Calculated properties

crystal, symmetry, method, formation energy [eV/atom]
MgZn2Al, P4/mmm, r²SCAN, -0.01